Computed values

Within DFT-r2SCAN, intermetallic Ca2NiCu3Sn4 (space group P-4m2, no. 115) is found to have a conventional cell volume (10 atoms) of 207.6 Å³.
Within MS1, FrAuS (space group Cmcm) is found to have a unit-cell volume of 479.8 Å³, a number of atoms in the cell of 12 and a volume per atom of 39.98 Å³.
Within DFT-HSE06, intermetallic FePt4 (space group C2/m, no. 12) (remark: doubtful) is found to have a unit-cell volume of 148.1 Å³, a number of formula units Z of 2 and a volume per atom of 14.81 Å³.
Mg3Zn5S8 (space group Pm) was studied in DFT-r2SCAN, where its unit cell volume equals 331.0 Å³ and its number of atoms in the cell equals 16.
Within HSEsol, Lu2O2IBr (space group P21/m) is found to have a unit-cell volume of 298.2 Å³, a number of formula units Z of 2 and a volume per atom of 24.85 Å³.
Sc2Ni3Ge4 (space group Cmce) was studied in DFT-r2SCAN, where its conventional cell volume (Z = 4) equals 528.1 Å³ and its volume per atom equals 14.67 Å³.
Within DFT-PBE, ferroelectric alpha-K2ZnBr4 (space group P21) is found to have a volume of the unit cell of 504.6 Å³, a number of formula units Z of 2 and a volume per atom of 36.04 Å³.
Within DFT-PBE, Na2In2SiS6 (space group Cc, no. 9) is found to have a cell volume V of 1152 Å³ and a number of atoms in the cell of 44.
Within DFT-r2SCAN, intermetallic Ti2NbBi (space group P4/mmm, no. 123) is found to have a cell volume (4 atoms) of 75.76 Å³.
CaZnF4 (space group I41/a) was studied in r2SCAN+rVV10, where its volume of the conventional unit cell (Z = 4) equals 298.8 Å³.
Within SevenNet-0 (machine-learned potential), NaLiTe (sodium lithium telluride) (space group F-43m, no. 216) is found to have a cell volume V (Z = 4) of 334.7 Å³.
Within DFT-HSE06, Sr3AsP (space group Pmmn, no. 59) is found to have a volume of the conventional unit cell of 323.2 Å³ and a number of atoms in the cell of 10.
LuScO3 (lutetium scandium oxide) (space group R3m, no. 160) was studied in DFT-PBEsol, where its volume of the conventional unit cell (hexagonal axes) equals 195.2 Å³ and its number of atoms in the cell equals 15.
Within DFT-PBEsol, LuNbO4 (lutetium niobium oxide) (space group C2/m, no. 12) is found to have a unit-cell volume of 351.5 Å³ and a number of atoms in the cell of 24.
Within DFT-r2SCAN, (H3O)CoCl3 (space group R3c, no. 161) is found to have a unit cell volume (hexagonal axes) of 668.6 Å³, a number of atoms in the cell of 48 and a volume per atom of 13.93 Å³.
Y3TiSn2N2 (space group P3m1) was studied in DFT-r2SCAN, where its unit-cell volume (8 atoms) equals 152.1 Å³.
Within DFT-r2SCAN, Sr5MgGa4 (space group P4/mmm) is found to have a unit cell volume of 305.8 Å³ and a number of atoms in the cell of 10.
KCuZrS3 (potassium copper zirconium sulfide) (space group Cmcm, no. 63) was studied in DFT-r2SCAN, where its unit cell volume (24 atoms) equals 519.1 Å³.
Within HSE06+D3, P2O3 (space group P-1, no. 2) is found to have a volume of the unit cell of 804.6 Å³ and a number of formula units Z of 12.
Hf2ZrVSi4 (space group Pmm2) was studied in PET-MAD-S 1.6 (machine-learned potential), where its volume of the conventional unit cell (8 atoms) equals 133.6 Å³.
BaPbO3 (barium lead oxide) (space group R-3, no. 148) was studied in DFT-r2SCAN, where its unit cell volume (hexagonal axes, 30 atoms) equals 524.5 Å³.
La2PtPb3 (space group Imm2) was studied in HISS, where its volume of the conventional unit cell equals 361.2 Å³, its number of formula units Z equals 2 and its volume per atom equals 30.10 Å³.
LiBiHf2O6 (lithium bismuth hafnium oxide) (space group Fm-3m, no. 225) was studied in DFT (LDA), where its unit cell volume equals 524.0 Å³ and its number of formula units Z equals 4.
K2PbH2S3 (space group C2, no. 5) was studied in DFT-r2SCAN, where its conventional cell volume equals 393.1 Å³ and its number of atoms in the cell equals 16.
NbTe (niobium telluride) (space group P6_3/mmc, no. 194) was studied in DFT (LDA), where its volume of the conventional unit cell equals 82.14 Å³ and its number of atoms in the cell equals 4.
Cu3Au-type PtCu3 was studied in DFT-PBEsol, where its cell volume (Z = 1) equals 49.16 Å³.
Within DFT-r2SCAN, HfTa4N3 (hafnium tantalum nitride) (space group R-3m, no. 166) is found to have a cell volume (hexagonal axes) of 310.3 Å³ and a number of atoms in the cell of 24.
Within DFT-PBE, Nowotny–Juza LiZnP is found to have a unit-cell volume of 190.0 Å³ and a number of atoms in the cell of 12.
delafossite LaCuO2 (space group R-3m) was studied in revPBE+D3, where its cell volume (hexagonal axes) equals 216.1 Å³, its number of atoms in the cell equals 12 and its volume per atom equals 18.01 Å³.
Within DFT-r2SCAN, Na4Al2TaNbO10 (space group Pm, no. 6) is found to have a volume of the unit cell (36 atoms) of 434.2 Å³.
SrMg2Si2 (strontium magnesium silicide) (space group P-3m1, no. 164) was studied in PET-OMAD-S (machine-learned potential), where its unit cell volume (5 atoms) equals 127.4 Å³.
Within DFT-PBEsol, half-Heusler HfPtGe is found to have a volume of the conventional unit cell (Z = 4) of 227.6 Å³ and a volume per atom of 18.97 Å³.